First-principles data

| crystal | symmetry | method | remark | result | measured |
|---|---|---|---|---|---|
| CuMg(SeO4)2 | P2_1/c, No. 14 | hybrid DFT (HSE06) | - | maximum absolute local magnetic moment on Cu (atomic-sphere integration) 0.78 μB | - |
| AlVWO6 | P-31c, No. 163 | hybrid DFT (HSE06) | - | maximum absolute local magnetic moment on V (atomic-sphere integration) 1.60 μB | - |
| Na2CrSnBr6 | P1, No. 1 | hybrid DFT (HSE06) | - | maximum absolute local magnetic moment on Cr (atomic-sphere integration) 3.59 μB | - |
| Ni3CoSe6 | R3, No. 146 | hybrid DFT (HSE06) | - | maximum absolute local magnetic moment on Ni (atomic-sphere integration) 1.21 μB; maximum absolute local magnetic moment on Co (atomic-sphere integration) 0.74 μB; maximum absolute local magnetic moment on Se (atomic-sphere integration) 0.12 μB | - |
| serrabrancaite (MnPO4·H2O) | - | hybrid DFT (HSE06) | - | maximum absolute local magnetic moment on Mn (atomic-sphere integration) 3.33 μB | - |
| BaNiMo2O8 | R-3, No. 148 | hybrid DFT (HSE06) | - | maximum absolute local magnetic moment on Ni (atomic-sphere integration) 1.72 μB | - |
| LiMn3CrO8 | R3m, No. 160 | hybrid DFT (HSE06) | - | maximum absolute local magnetic moment on Mn (atomic-sphere integration) 2.70 μB; maximum absolute local magnetic moment on Cr (atomic-sphere integration) 2.44 μB | - |
| TlAg2RuCl8 | P2/m, No. 10 | hybrid DFT (HSE06) | - | maximum absolute local magnetic moment on Ru (atomic-sphere integration) 0.76 μB | - |
| K2Zn4Mn2Si4O15 | Imm2 | hybrid DFT (HSE06) | - | maximum absolute local magnetic moment on Mn (atomic-sphere integration) 4.04 μB | - |
| T′-Nd2CuO4 | I4/mmm, No. 139 | hybrid DFT (HSE06) | 4f moments left out | maximum absolute local magnetic moment on Cu (atomic-sphere integration) 0.66 μB | ordered moment 0.46 μB (for Cu, neutron scattering) |
| Sr3TiMo2O9 | C2, No. 5 | hybrid DFT (HSE06) | - | maximum absolute local magnetic moment on Mo (atomic-sphere integration) 0.94 μB | - |
| KAgNi2F6 | P4/mmm, No. 123 | hybrid DFT (HSE06) | - | maximum absolute local magnetic moment on Ni (atomic-sphere integration) 1.74 μB | - |
| Ba2CaNi3F12 | R-3m | hybrid DFT (HSE06) | - | maximum absolute local magnetic moment on Ni (atomic-sphere integration) 1.75 μB | - |
| ScCoAsH | P4/nmm | hybrid DFT (HSE06) | - | maximum absolute local magnetic moment on Co (atomic-sphere integration) 1.11 μB | - |
| Pb8Fe3F24 | P-1, No. 2 | hybrid DFT (HSE06) | - | maximum absolute local magnetic moment on Fe (atomic-sphere integration) 4.10 μB | - |
| CuMg9O10 | C2/m | hybrid DFT (HSE06) | - | maximum absolute local magnetic moment on Cu (atomic-sphere integration) 0.77 μB | - |
| Tl2PbMnCl6 | P-1, No. 2 | hybrid DFT (HSE06) | - | maximum absolute local magnetic moment on Mn (atomic-sphere integration) 4.47 μB | - |
| LiVCl3 | C2/m, No. 12 | hybrid DFT (HSE06) | - | maximum absolute local magnetic moment on V (atomic-sphere integration) 2.50 μB | - |
| CoCrF5 | Immm | hybrid DFT (HSE06) | - | maximum absolute local magnetic moment on Co (atomic-sphere integration) 2.60 μB; maximum absolute local magnetic moment on Cr (atomic-sphere integration) 2.38 μB | - |
| FeRu3O6 | Cmmm | hybrid DFT (HSE06) | - | maximum absolute local magnetic moment on Fe (atomic-sphere integration) 3.49 μB; maximum absolute local magnetic moment on Ru (atomic-sphere integration) 1.19 μB | - |
| Sr4CuTi3O12 | Im-3m | hybrid DFT (HSE06) | - | maximum absolute local magnetic moment on Cu (atomic-sphere integration) 1.02 μB | - |
| RuAsO4 | I41md | hybrid DFT (HSE06) | - | maximum absolute local magnetic moment on Ru (atomic-sphere integration) 0.60 μB | - |
| ScPaVO6 | C2, No. 5 | hybrid DFT (HSE06) | - | maximum absolute local magnetic moment on V (atomic-sphere integration) 0.77 μB | - |
| Sr2Cu(BO3)2 | P21/c | hybrid DFT (HSE06) | - | maximum absolute local magnetic moment on Cu (atomic-sphere integration) 0.73 μB | - |